Computed values

FeSi-type GaPt was studied in r2SCAN meta-GGA, where its net magnetic moment μ equals 0.00 μB/atom.
Within r2SCAN with spin–orbit coupling, p-type carriers in β-potassium bismuth disulfide (remark: The undoped crystal's own electrons and holes change the coefficient by 10 μV/K or more up to 10¹⁸ per cm³ at 900 K, and the second set's often at heavier doping and lower temperature too. Those values hang on the gap, and on giving electrons and holes the same relaxation time. r2SCAN usually makes a gap too narrow. HSE06 gives these bands a gap of 1.54 eV) is found to have a peak relaxation-time-normalized power factor at room temperature of 65 ×10¹⁰ W/(m K² s), a peak relaxation-time-normalized power factor at 600 K of 83 ×10¹⁰ W/(m K² s) and a peak relaxation-time-normalized power factor at 900 K of 85 ×10¹⁰ W/(m K² s).
Within r2SCAN meta-GGA, Au2HfMg (space group P4/mmm) is found to have a volume-specific absorption cross-section σ_abs/V of a small sphere in H₂O (400–700 nm) of 26 μm²/μm³ and a volume-specific absorption cross-section σ_abs/V of a small sphere in H₂O (700–1350 nm) of 4.1 μm²/μm³.
Within r2SCAN meta-GGA, AlAu2LaGe (space group P4/nmm) is found to have a L* value of 76, a redness (a*) of -2, a b* value of -1 and a colour coordinate C* (CIELAB) of 3.
Within perturbation theory (r2SCAN), AuAsTe (space group C2/c) (temperature: 600, bands: hse06, carriers: holes, doping: 19) is found to have an AMSET input high-frequency relative permittivity of 29.8.
Within r2SCAN meta-GGA, PdCo2Zr3 (space group P4/mmm) is found to have a mean interband ε″ (800–2500 nm) of 41.
BaPd5As3 (space group Cmcm) was studied in r2SCAN meta-GGA, where its ωp equals 2.40 eV, its rms Fermi velocity ⟨v_F²⟩^(1/2) equals 3.41 ×10⁵ m/s, its λ × ρ0 equals 31.8 ×10⁻¹⁶ Ω m², its min. plasma freq. equals 1.93 eV, its Drude plasma energy (maximum over directions) equals 3.10 eV and its ρ0λ along the best axis equals 21.0 ×10⁻¹⁶ Ω m².
Within r2SCAN meta-GGA, La2Co3IrP4 (space group P-4m2) is found to have an average atomic basin volume of lanthanum from Bader analysis of 18.7 Å³, an average atomic basin volume of cobalt from Bader analysis of 11.8 Å³, an average atomic basin volume of iridium from Bader analysis of 18.7 Å³ and an average atomic basin volume of phosphorus from Bader analysis of 16.0 Å³.
ZnCuP2O7 (space group C2) was studied in AM05, where its maximum local spin moment equals 0.597 Bohr magnetons.
Within r2SCAN meta-GGA, Ho3CuSiS7 (space group P63) is found to have an average energy of the polar longitudinal-optic modes of 31 meV.
LaAg6Ga2 (space group P4/mmm) was studied in r2SCAN meta-GGA, where its N(EF) equals 0.40 per eV per atom.
Within r2SCAN meta-GGA, Ca5Si2As6 (space group Pbam) is found to have a me* along c of 0.13 m_e, an electron effective mass along [010] of 0.52 m_e and an electron effective mass along a of 0.59 m_e.
Within r2SCAN meta-GGA, the (101) surface of BaNd2CoS5 (space group I4/mcm) (ending in half a plane of S over Nd) is found to have an E_surf of 0.76 J/m2.
Within r2SCAN meta-GGA, AuYCaSi3 (space group Fmmm) is found to have an Y 4d PDOS per atom integrated over occupied states of 2.2, a barycentre of the filled part of the Y 4d band referenced to the Fermi energy of -2.68 eV, an Au 5d PDOS per atom integrated over occupied states of 9.6, a barycentre of the filled part of the Au 5d band referenced to the Fermi energy of -5.98 eV, a Si 3p PDOS per atom integrated over occupied states of 3.2 and a barycentre of the filled part of the Si 3p band referenced to the Fermi energy of -3.81 eV.
AlGa4Zn (space group C2/c) was studied in r2SCAN meta-GGA, where its formation enthalpy equals 0.12 eV/atom.
Within HSE06 hybrid DFT, NbKS2 (space group P-6m2) is found to have a calculated minimum direct band gap of 1.55 eV.